DFT results

Crystal, Symmetry, Functional, Cell volume (Z = 4) [Å³]
iron titanium niobium oxide (FeTiNbO6), "Pna2_1, no. 33", r²SCAN+U, 429.5